First-principles data

Tl2BaPaF8 (space group I-4m2); r²SCAN; Js: 0.051 T